First-principles data

monoclinic VRbOCl₄ (#5) was studied in DFT-HSE06, where its unit-cell volume equals 394.7 Å³ and its number of formula units Z equals 2. Within DFT-PBEsol, U2SbN2 (P-3m1) is found to have a volume of the unit cell of 89.94 Å³, a number of atoms in the cell of 5 and a volume per atom of 17.99 Å³.